First-principles data

At the DFT (LDA) level, tetragonal Ru2CeAs2 in I4/mmm shows a DOS near EF (about ±0.2 eV) of 1.451 states/eV per atom, a spin polarisation near the Fermi level of 36.41 % and a largest single-site spin moment (m_max) of 0.355 Bohr magnetons. According to DFT (r2SCAN), monoclinic SnGa11Ag in C2/m has an orbital-resolved DOS at EF for Ag 4d (eV⁻¹ per Ag atom) of 0.067, an orbital-resolved DOS at EF for Ga 4s (eV⁻¹ per Ga atom) of 0.098, an orbital-resolved DOS at EF for Ga 4p (eV⁻¹ per Ga atom) of 0.26, an orbital-resolved DOS at EF for Sn 5s (eV⁻¹ per Sn atom) of 0.079 and an orbital-resolved DOS at EF for Sn 5p (eV⁻¹ per Sn atom) of 0.39. According to r2SCAN with spin–orbit coupling, triclinic AlGaZnTe3Se in P1 has an intrinsic S at T = 900 K (DOS scattering model) of -430 μV/K. According to DFT (PBEsol), orthorhombic AlAuPr in Pnma has a lattice constant a of 7.400 angstrom, a length of lattice vector b of 4.539 angstrom, a cell parameter along the c axis of 7.631 angstrom, a volumetric mass density of 9.456 g/cm3, a ⟨dNN⟩ of 2.777 angstrom and a shortest nearest-neighbor distance of 2.647 angstrom. At the DFT (PBEsol) level, a neutral As-on-Ca antisite in tetragonal AgPd3Ca2As4 in P-4m2 (40-atom cell) shows a DOS near EF (about ±0.4 eV) of 0.353 states/eV per atom. According to r2SCAN+rVV10, CsAgIn2I8 in P-3 has a calculated minimum vertical band gap in the presence of SOC of 1.93 eV. According to hybrid DFT (HSE06), an O vacancy adjacent to a H interstitial in ferroelectric orthorhombic hafnium dioxide has a (1-/3-) thermodynamic transition level above the valence band edge of 5.52 eV and a (1-/3-) thermodynamic transition level below the conduction band edge of 0.56 eV. According to DFT (r2SCAN), monoclinic lanthanum oxyorthosilicate has a specific heat capacity at 300 K of 0.391 J/g·K. According to hybrid DFT (HSE06), substitutional C on the O site in orthorhombic cesium hydroxide (CsOH) in Pnma (remark: further charges may be stable) has a (0/1-) thermodynamic transition level above the valence band edge of 4.19 eV and a (0/1-) thermodynamic transition level below the conduction band edge of 1.24 eV. At the DFT (r2SCAN) level, orthorhombic Al2Ga3Sr3 in Pnma shows an average partial charge on strontium by Bader partitioning of 1.29 e, an average partial charge on gallium by Bader partitioning of -1.59 e and an average partial charge on aluminum by Bader partitioning of 0.44 e. According to r2SCAN+U, Cr3B7O13I boracite has a single-axis rms displacement u_rms (Cr, 0 K) of 0.042 angstrom, a single-axis rms displacement u_rms (B, 0 K) of 0.050 angstrom, a single-axis rms displacement u_rms (O, 0 K) of 0.048 angstrom and a single-axis rms displacement u_rms (I, 0 K) of 0.038 angstrom. At the DFT (r2SCAN) level, CaCr2As2 in I4/mmm shows a formation energy per atom of -0.6 eV/atom. According to DFT (r2SCAN), tetragonal Al2GeTe4 in I-4 has an ordinary index of refraction no (E ⊥ c) of 3.144 and a refractive index for light polarized along the c axis of 2.838. At the hybrid DFT (HSE06) level, Nb on Zr's site next to interstitial H in monoclinic ZrO2 in P21/c shows a total magnetisation (charge state +2) of 0 Bohr magnetons, a total magnetisation (charge state +1) of 1 Bohr magnetons, a total magnetisation (charge state 0) of 0 Bohr magnetons, a total magnetisation (charge state -1) of 1 Bohr magnetons and a total magnetisation (charge state -2) of 2 Bohr magnetons. According to DFT (r2SCAN), cubic In2Rh3La5 in I213 has an orbital-resolved DOS at EF for La 5d (eV⁻¹ per La atom) of 1.12, an orbital-resolved DOS at EF for La 4f (eV⁻¹ per La atom) of 0.12, an orbital-resolved DOS at EF for Rh 4d (eV⁻¹ per Rh atom) of 0.40, an orbital-resolved DOS at EF for In 5s (eV⁻¹ per In atom) of 0.038 and an orbital-resolved DOS at EF for In 5p (eV⁻¹ per In atom) of 0.84. According to TPSS, orthorhombic RhGeO4 in Cmmm (+2% uniaxial strain along [010], other dimensions held) has a DOS near EF (about ±0.2 eV) of 0.506 states/eV per atom. According to r2SCAN+rVV10, a cubic TiN(100)/cubic ZnS(110) stack (remark: this method failed a lab check: work of separation) has an ideal work of separation of 0.62 J/m². At the HSE06 with r2SCAN's spin-orbit shift level, an YOBr/Bi2Se3 van der Waals heterostructure shows a calculated band gap Eg of Bi2Se3 of 0.915 eV and a calculated band gap Eg of YOBr of 5.89 eV. At the r2SCANh level, rhombohedral ordered Sr0.5Ca0.5O in R-3m (+2% biaxial strain in the (0001) plane, other dimensions held) shows a calculated band-gap energy of 4.7 eV. According to r2SCAN+rVV10 shifted to the HSE06 gap, GdSbI6 in C2 has a refractive index at 589 nm normal to the ab plane of 2.46, a refractive index n along [010] at λ = 589 nm of 2.54 and a refractive index n along [100] at λ = 589 nm of 2.54. According to DFT (PBEsol), tetragonal Ni2RuTi2Si5 in I4mm (I4mm order with 69% unlike pairs) has a DOS near EF (about ±0.4 eV) of 0.492 states/eV per atom, a Voigt–Reuss–Hill shear modulus of 48.84 GPa, an E_VRH of 134.2 GPa, a maximum zone-centre vibrational frequency of the computational cell of 406.8 1/cm, a total-energy difference E − E(ordered P4/mmm) of 9.279 meV/atom and an isotropic Poisson ratio (VRH) of 0.373. At the DFT (r2SCAN) level, Zr6Rh2N in C2/m shows an interband ε2 at 3 eV of 13 and an interband ε2 at 5 eV of 10. According to DFT (r2SCAN), tetragonal SnNbZr2 in P4/mmm has a ħω_p (intraband, unscreened) of 4.06 eV, a lowest bare plasma energy over all polarisations of 3.98 eV, a position of the lowest plasmon resonance of 16.93 eV, a solar absorptance αs (opaque) of 41 %, a visible light transmission (VLT) through a 10 nm film of 20 % and a hyperbolic window width of 0.00 eV. According to DFT (r2SCAN), tetragonal NbSe4 in P4/mcc has an elastic tensor component C11 of 128 GPa, an elastic tensor component C12 of 27.4 GPa, an elastic tensor component C13 of 14.3 GPa, an elastic tensor component C33 of 137 GPa, an elastic tensor component C44 of 29.5 GPa and an elastic tensor component C66 of 37.7 GPa.